| crystal | symmetry | theory | E_f [eV/atom] | experiment |
|---|---|---|---|---|
| scheelite-type SrZnF4 | - | r2SCAN | -3.40 | - |
| BaSr2GaS4Cl | I4/mcm | r²SCAN+rVV10 | -2.18 | - |
| barium cerium europium oxide (BaCe2EuO6) | R3 | r2SCAN | -3.42 | - |
| rubidium radium bromide (RbRaBr3) | Pnma | r2SCAN | -2.27 | - |
| MgBe4S5 | C2 | r2SCAN | -1.26 | - |
| HfZr2CN2 | P-3m1 | PBEsol | -1.62 | - |
| Sr2HfSnO6 | P21/c | r2SCAN | -3.07 | - |
| LiMo2H3 | P-3m1 | r2SCAN | -0.04 | - |
| GaBP2 | P-4m2 | PBE | -0.19 | - |
| Ni-Cu-Au-Sn compound Ni2CuAuSn4 | P-3m1 | PBEsol | -0.22 | - |
| thallium copper gallium selenide (TlCu2GaSe4) | I-42m | r2SCAN | -0.43 | - |
| iron nickel phosphide (FeNiP2) | P21/m | PBEsol | -0.64 | - |
| vanadium nitride (V3N2) | R-3c | r2SCAN | -1.15 | - |
| vanadium cobalt silicide (VCoSi) | F-43m | PET-OMat-S+D3(BJ) (machine-learned potential) | -0.56 | - |
| boron oxyfluoride | Cmc21 | HSE06+D3 | -2.67 | B3O3F3 (phase not stated): formation enthalpy = -2454 kJ/mol, or -2.826 eV/atom (298.15 K, solution calorimetry) |
| Lu-Ru-Ir-Sn compound LuRuIrSn | F-43m | r2SCAN | -0.62 | - |
| ScZrCN | P4/nmm | r2SCAN | -1.55 | - |
| cesium lanthanum cadmium telluride (CsLaCdTe3) | Cmcm | r2SCAN | -1.39 | - |
| BaSn6 | Cmcm | r2SCAN | -0.23 | - |
| antifluorite dicalcium stannide | - | r2SCAN | -0.76 | - |
| lanthanum palladium arsenide (LaPdAs2) | P4/nmm | r2SCAN | -1.02 | - |
| TiTaNb5Mo | R3m | r²SCAN+rVV10 | -0.04 | - |
| potassium lithium zinc sulfide (KLiZnS2) | I-4m2 | r²SCAN+rVV10 | -1.32 | - |
| AcBiO2Se | Cm | r2SCAN | -2.20 | - |
| chromium oxyhydroxide | Pmn21 | HSE06 | -1.88 | Cr2O3(H2O) (phase not stated): formation enthalpy = -360 kcal/mol (298 K) |
| lutetium zinc zirconium oxide (Lu2ZnZrO6) | R3 | HSE06 | -3.13 | - |
| Mn2PN3 | Cmc21 | r2SCAN | -0.68 | - |
| FeIBrF | P42mc | r²SCAN+rVV10 | -1.17 | - |
| lutetium tritelluride | P21/m | r²SCAN+rVV10 | -0.86 | - |
| Ge3TeS2 | Pnma | r2SCAN | -0.15 | - |
| NaTaTe2 | P21/m | r²SCAN+rVV10 | -0.64 | - |
| AgAuI2 | I-42d | r²SCAN+rVV10 | -0.04 | - |